First-principles data

crystal, space group, theory, result
V3LiO4, "Pm-3m, cubic", "r²SCAN, for its lowest face", specific surface energy 1.26 J/m²; work function Φ 2.17 eV
LaKTe2, "R-3m, rhombohedral", "r²SCAN+rVV10, for its lowest face", specific surface energy 0.39 J/m²; surface ionization energy 4.86 eV